PET-OMat-S (machine-learned potential) predicts that Sc2YGaN4 in R3m, #160 has a lowest zone-center optical phonon frequency (negative if imaginary) of 72.64 cm-1. r2SCAN+rVV10 predicts that LiTc2Br8 in P1, #1 has a hole eff. mass (2° from a) of 5.9 mₑ and an effective mass of holes at 8° to the ac-plane normal of 38 mₑ. r2SCAN+rVV10 gives CaPt4Bi12 in Im-3, #204 an interband imaginary permittivity ε″ at 3 eV of 13 and an interband imaginary permittivity ε″ at 5 eV of 6.1. r2SCAN and r2SCAN+rVV10 gives GeNF in Cmc2_1, #36 (remark: signs depend on the cell's orientation) an electro-optical coefficient r13 of 2.54 pm/V, an electro-optical coefficient r51 of 2.45 pm/V, an electro-optical coefficient r33 of 1.88 pm/V, an electro-optical coefficient r23 of 0.81 pm/V and an electro-optical coefficient r42 of -0.11 pm/V. HSE06 gives Na2CoO3 in C2/m, #12 a maximum magnitude of the atomic-sphere moment μ(Co) of 1.00 Bohr magnetons. HSE06 gives Th2OsBr2 in R-3m, #166 a calculated band gap E_g of 0.00 eV. r2SCAN gives Ru-99 Mossbauer data on Ru4Al3P in Pmmm, #47 a mean isomer shift δ with respect to metallic ruthenium of -0.44 mm/s. r2SCAN predicts that SrCoZn3 in Pm-3m, #221 has an interband imaginary permittivity ε″ at 0.5 eV of 22, an interband imaginary permittivity ε″ at 0.75 eV of 13, an interband imaginary permittivity ε″ at 1 eV of 17, an interband imaginary permittivity ε″ at 1.25 eV of 19, an interband imaginary permittivity ε″ at 1.5 eV of 21 and an interband imaginary permittivity ε″ at 2 eV of 16. r2SCAN gives Ti2Pd2Cu2GaAl in P-4m2, #115 a mean Bader charge on titanium atoms of 1.44 e, a mean Bader charge on palladium atoms of -1.57 e, a mean Bader charge on copper atoms of -0.63 e, a mean Bader charge on gallium atoms of 0.07 e and a mean Bader charge on aluminum atoms of 1.44 e. r2SCAN predicts that MgRhCu2 in I-4m2, #119 has a plasma energy ħω_p of 5.35 eV, an rms electron group velocity at E_F of 5.97 ×10⁵ m/s, a product of resistivity and mean free path of 10.6 ×10⁻¹⁶ Ω m², a minimum plasma frequency of 5.14 eV, a maximum plasma frequency of 5.75 eV and a ρ_0λ along the best axis of 9.33 ×10⁻¹⁶ Ω m². LDA gives NaIrS2(11-20) surface in P-3m1, #164 (5.4 Å slab) a work function φ of 4.67 eV. r2SCAN predicts that BeZn3S4 in P-43m has an E_f of -1.04 eV atom⁻¹.